{"formula": "Ti2NbSn", "sg": "Ama2", "xc": "DFT (PBEsol)", "lowest Γ-point phonon frequency excluding acoustic modes (imaginary reported as negative) [1/cm]": 85.49}